Computed values

compound  symmetry  system  functional  remark  result
TiIr4Al3  I4/mmm, no. 139  -  GGA-PBEsol  -  lowest zone-centre optic mode frequency (negative when imaginary) 83.16 cm-1
C54 titanium digermanide  Fddd, no. 70  -  r²SCAN  -  total magnetic moment per atom 0.00 Bohr magnetons per atom
La3FeAg  C2/m  -  r²SCAN  -  μ0M 0.18 T; DOS spin polarization at EF -4 %
ordered GeSe0.5S0.5  R3m, no. 160  -  r²SCAN+rVV10  -  Pugh's ratio B/G 1.83; longitudinal sound velocity vL 3.06 km/s; sound velocity vT (shear mode) 1.72 km/s; average elastic wave velocity vm 1.92 km/s; characteristic Debye temperature Θ 195 K; κph,min 0.42 W/m·K
CaLa5In3(10-11) surface  P-62m, no. 189  terminated by a half-occupied layer of LaIn over La and La  r²SCAN  -  scalar surface stress ½ Tr f (positive if tensile) 0.7 N/m
56.5HfO2-34.8BaO-8.7Al2O3 glass (mol%)  -  -  r²SCAN+rVV10  a learned potential made the glass  average Born dynamical charge of aluminum 2.72 e; average Born dynamical charge of barium 2.75 e; average Born dynamical charge of hafnium 4.48 e; average Born dynamical charge of oxygen -2.28 e
Ag3SF6  Cmc21, no. 36  -  HSE  -  computed bandgap 0.00 eV
Fm-3m ZrC(100)/P21/c La2SiO5(10-1) contact  -  -  r²SCAN+rVV10 with HSE06 band edges  this method failed a lab check: a barrier's change between two metals on one substrate  electron barrier height 2.55 eV; hole barrier height 3.69 eV
Mn2ScTaO6  P21/c, no. 14  -  r²SCAN+U  -  Ta–O nearest-neighbor distance 1.98 Å; Sc–O nearest-neighbor distance 2.08 Å; Mn–O nearest-neighbor distance 2.12 Å
K6Na3AlSb4(0001) surface  P63/mmc, no. 194  terminated by a half-occupied layer of Sb over 3 K, from the bulk band edges  HSE  -  E_vac − E_VBM 2.94 eV
Sr2AuGa7  P-4m2, no. 115  -  r²SCAN  -  electric field gradient Vzz at Sr -1.60 ×10²¹ V/m²; electric field gradient asymmetry η at the strontium nucleus 0.63; absolute value of the nuclear quadrupole coupling constant of strontium 11.8 MHz; highest Sr NQR frequency 1.90 MHz
Hf4Zr3  P63/m, no. 176  -  r²SCAN  -  ε2^inter(3 eV) 18; ε2^inter(5 eV) 7.1